Simulation summary

Q: What does r²SCAN+U+rVV10 give for α-vanadium oxysulfate (P4/n)?
A: The net magnetization is 0.15 T.

Q: What does r²SCAN+rVV10 give for Cs₂KTl₂Br₇ (I4/mmm)?
A: The heat of formation is -1.3 eV atom⁻¹.